Simulation summary

cubic VCrMnGe [F-43m] was studied in SOGGA (remark: doubtful), where its total spin moment equals 1.91 μB per formula unit. tetragonal MgIn2Po4 [I-4] was studied in r2SCAN+rVV10, where its magnetic moment equals 0.00 μB/formula unit. Within r²SCAN, hexagonal BaGe3 [P6_3/mmc] is found to have a magnetic moment of 0.00 μB per formula unit. tetragonal Sc2HfVO [P4/mmm] was studied in LAK (remark: not the ground state), where its total magnetic moment equals 1.45 μB/formula unit. BaCa [Pmma] was studied in r²SCAN, where its total magnetic moment equals 0.07 μB per formula unit. triclinic Fe10O11 [P-1] was studied in r2SCAN+U, where its magnetic moment equals 0.00 μB per formula unit. DyCsSe2 [R-3m] was studied in AM05+U (remark: doubtful: the run may have ended in a false, metastable or unconverged electronic or spin state; other calculations of this phase find no net moment), where its total magnetic moment per formula unit equals 4.96 μB. Within PBEsol, stannite-type Cu2CoGeSe4 (remark: not the ground state) is found to have a net moment per formula unit of 2.39 μB. Within r²SCAN, orthorhombic KTaSiO5 [Pba2] is found to have a net magnetic moment of 0.00 μB per formula unit. Within r²SCAN, Li2BeGeS4 [I-4] is found to have a net magnetic moment of 0.00 μB per formula unit. tetragonal YCo2P2 [P4/nmm] was studied in PBEsol+SOC, where its total magnetic moment equals 0.53 μB/formula unit. Within PBEsol, CoPd7B4 [Amm2] is found to have a magnetic moment per formula unit of 0.39 μB. cubic FeSi (iron monosilicide) [Fm-3m] was studied in r²SCAN (remark: not the ground state), where its net magnetic moment equals 2.44 μB per formula unit. D1a WNi4 was studied in r²SCAN, where its magnetic moment per formula unit equals 0.00 μB. triclinic Li5Fe2Ni3O10 [P-1] was studied in r²SCAN (remark: another spin order may be lower), where its net magnetic moment equals 13.0 μB/formula unit. trigonal CsLiNb2O6 [P-3] was studied in r²SCAN, where its net magnetic moment per formula unit equals 0.00 μB. Ca2MgO3 [P2/m] was studied in r²SCAN, where its magnetic moment per formula unit equals 0.00 μB. Within r²SCAN, Lu2HfIr3Co3In3 [Imm2] (remark: not the ground state) is found to have a net moment of 2.07 μB/formula unit. GdC2 [I4/mmm] was studied in BLYP (remark: in its own antiferromagnetic order), where its total spin moment equals 0.00 μB per formula unit. Within r²SCAN, orthorhombic TaGe [Immm] is found to have a net moment of 0.00 μB/formula unit. Within r²SCAN, hexagonal TaMnP [P-62m] is found to have a magnetic moment per formula unit of 0.7 μB. tetragonal GaAlBr4 [I4_1/a] was studied in r2SCAN+D4, where its total spin moment per formula unit equals 0.00 μB. Within r²SCAN, trigonal BCN [P3m1] is found to have a net magnetic moment per formula unit of 0.00 μB. NbIrSi [F-43m] was studied in HSE06, where its magnetic moment per formula unit equals 0.00 μB. Within r²SCAN, Ag3GeO4 [P-43n] is found to have a net magnetic moment per formula unit of 1.00 μB. CaNi2Si2 [I4/mmm] was studied in PBEsol, where its magnetic moment equals 0.00 μB per formula unit. rhombohedral SmNiO3 (samarium nickelate) [R-3] was studied in HSE06 (remark: 4f moments left out), where its net moment equals 1.0 μB per formula unit. cubic La4Co3GeC3 [Pm-3n] was studied in r²SCAN, where its total magnetic moment per formula unit equals 0.00 μB. Within r²SCAN, hexagonal Cs3B2V3O12 [P-62m] is found to have a magnetic moment of 0.00 μB per formula unit. cubic RuNi2Cd [Fm-3m] was studied in RPBE (remark: another spin order may be lower), where its total spin moment equals 2.66 μB per formula unit. tetragonal RbFeF4 (rubidium tetrafluoroferrate(III)) [P4/mmm] was studied in PBEsol+U, where its net magnetic moment per formula unit equals 0.00 μB. Within r2SCAN+rVV10, orthorhombic Ca5MgP4 [Pmn2_1] is found to have a total magnetic moment of 0.00 μB/formula unit.